Calculated properties

PBEsol+U gives Mg2VO3 (space group P-3m1) a wavenumber ν̃ of the most intense IR line of 436 1/cm, an IR intensity of the most intense mode of 1582 km/mol, a sum of infrared (IR) band intensities of 3432 km/mol and an ωLO,max of 678 1/cm.
r²SCAN+rVV10 gives the InGaAs2(001) [zincblende (100)]/CaNb2O4(100) interface a shortest film–substrate distance of 2.67 angstrom.
DFT-r2SCAN predicts that La2Ni15Rh2 (space group R-3m) has a La 5d orbital occupancy per atom of 2.5, an occupied La 5d band center relative to the Fermi level of -2.88 eV, a La 4f orbital occupancy per atom of 0.2, an occupied La 4f band center relative to the Fermi level of -1.90 eV, a Ni 3d orbital occupancy per atom of 8.8 and an occupied Ni 3d band center relative to the Fermi level of -2.12 eV.
DFT-r2SCAN gives Heusler Cu2HfAl (space group Fm-3m) an imaginary dielectric function ε2 (interband only) at 3 eV of 10 and an imaginary dielectric function ε2 (interband only) at 5 eV of 11.
r²SCAN+U predicts that SrLaMnTiO6 (space group P2/c) has an electric field gradient Vzz at Mn of -0.26 ×10²¹ V/m², an asymmetry parameter of the electric field gradient at Mn of 0.72, an absolute value of the nuclear quadrupole coupling constant of manganese of 2.08 MHz, a highest pure quadrupole resonance frequency of manganese of 0.575 MHz, an electric field gradient Vzz at Ti of -1.40 ×10²¹ V/m² and an asymmetry parameter of the electric field gradient at Ti of 0.97.
r²SCAN with HSE06 band edges gives an oxygen self-interstitial (O_i) in olivine magnesium orthosilicate (remark: further charges may be stable) a no-phonon line energy for hole trapping by the defect in charge state -2 of 3.67 eV, a dFC (hole capture, initial charge state -2) of 1.55 eV, an average phonon energy ⟨ħω⟩ for hole trapping at a defect of charge -2 of 57 meV, a lower limit on the Huang–Rhys factor for hole capture by a center of charge -2 of 27.3, a classical energy barrier for hole capture by multiphonon emission at charge -2 of 0.73 eV and a PL peak position for radiative hole capture by the -2 charge state of 2.13 eV.
DFT-r2SCAN gives BiGaWO6 (space group P-31c) a Ga 4p orbital occupancy per atom of 0.7, a VBM-referenced center of mass of the occupied Ga 4p partial DOS of -4.75 eV, a W 5d orbital occupancy per atom of 3.0, a VBM-referenced center of mass of the occupied W 5d partial DOS of -5.14 eV, an O 2p orbital occupancy per atom of 4.9 and a VBM-referenced center of mass of the occupied O 2p partial DOS of -3.36 eV.
DFT-r2SCAN predicts that La2Mg4FeRh (space group Amm2) has a density of 4.73 g/cm3.
DFT-r2SCAN predicts that Mg2NiSn2 (space group C2/m) has an elastic tensor component C11 of 110 GPa, an elastic tensor component C12 of 38.8 GPa, an elastic tensor component C13 of 51.4 GPa, an elastic tensor component C22 of 87.4 GPa, an elastic tensor component C23 of 49.1 GPa and an elastic tensor component C33 of 61.6 GPa.
DFT-r2SCAN gives Na2ScGaS4 (space group I-4) (remark: without LO-TO splitting) a maximum zone-center phonon frequency (no LO-TO splitting) of 362 1/cm.
DFT-r2SCAN gives Cr2Pt9Ge (space group P4/mmm) an average net Bader charge per Cr atom of 1.19 e, an average net Bader charge per Pt atom of -0.35 e and an average net Bader charge per Ge atom of 0.80 e.
N12 predicts that the (001) surface of YMoN3 (space group C2/c) (8.6 Å film) has a surface electron affinity of 4.0 eV.
DFT-PBEsol gives Ba6SnGeO2 (space group Fm-3m) (remark: doubtful: the cell and its end members may not have kept one structure) an E_mix (ref. Ba3SnO and Ba3GeO, both Pm-3m) of 2.391 meV per atom.
r²SCAN+D3(BJ) gives C7H6ClN3O4S2 (space group P1) (under biaxial strain of +1% in the (001) plane) (remark: doubtful: the k-points may have missed a band edge, or a crossing of bands) an electron effective mass of 4.51 m_0.
DFT-r2SCAN gives GaBiS2 (space group R-3m) an E_form of -0.3 eV atom⁻¹.
DFT-r2SCAN predicts that PaBe13 (space group Fm-3c) has an imaginary dielectric function ε2 (interband only) at 0.5 eV of 70, an imaginary dielectric function ε2 (interband only) at 0.75 eV of 50, an imaginary dielectric function ε2 (interband only) at 1 eV of 41, an imaginary dielectric function ε2 (interband only) at 1.25 eV of 20, an imaginary dielectric function ε2 (interband only) at 1.5 eV of 15 and an imaginary dielectric function ε2 (interband only) at 2 eV of 22.